hexagonal U$_{3}$Co$_{9}$Ge$_{2}$B$_{4}$ (P6/mmm, hexagonal)
functional: r²SCAN
volume of the conventional unit cell: 212.8 Å³
number of formula units Z: 1
volume per atom: 11.82 Å³

monoclinic Mg$_{3}$Au$_{2}$In$_{2}$Ge$_{2}$ (Cm, monoclinic)
functional: MACE-MPA-0 (machine-learned potential)
volume of the conventional unit cell: 385.4 Å³
number of atoms in the cell: 18

monoclinic C$_{4}$H$_{9}$P$_{7}$ (P2$_{1}$/m, monoclinic)
functional: rVV10
volume of the conventional unit cell (Z = 2): 594.2 Å³

monoclinic Li$_{3}$B$_{4}$N$_{5}$ (Cm, monoclinic)
functional: r2SCAN+rVV10
volume of the conventional unit cell (24 atoms): 211.4 Å³

LiAuSb (P4/nmm)
functional: rev-vdW-DF2
volume of the conventional unit cell (Z = 2): 138.0 Å³

cubic Ti$_{3}$Ag (Pm$\bar{3}$n, cubic)
functional: rVV10
volume of the conventional unit cell (8 atoms): 137.0 Å³
volume per atom: 17.12 Å³

Pr2NiO3F2 (Cccm)
functional: r2SCAN+U
volume of the conventional unit cell (32 atoms): 415.7 Å³

MgCu2SiSe4 (Pmn21)
functional: CHGNet 0.3.0 (machine-learned potential)
volume of the conventional unit cell (Z = 2): 360.5 Å³

rhombohedral Zr$_{3}$C$_{2}$ (R$\bar{3}$m, rhombohedral)
functional: r2SCAN+rVV10
volume of the conventional unit cell (hexagonal axes): 234.4 Å³
number of formula units Z: 3

monoclinic La$_{4}$Ni$_{2}$Au (Cc, monoclinic)
functional: r²SCAN
volume of the conventional unit cell: 735.0 Å³
number of atoms in the cell: 28

delafossite InCuO$_{2}$ (R$\bar{3}$m, rhombohedral)
functional: GGA-PBE
volume of the conventional unit cell (hexagonal axes, 12 atoms): 170.7 Å³

orthorhombic NiAgF$_{4}$ (Cmmm, orthorhombic)
functional: r²SCAN
remark: doubtful: the cells may be in different spin or electronic states, so their differences needn't come from the stated change
volume of the conventional unit cell: 152.9 Å³
number of atoms in the cell: 12
volume per atom: 12.74 Å³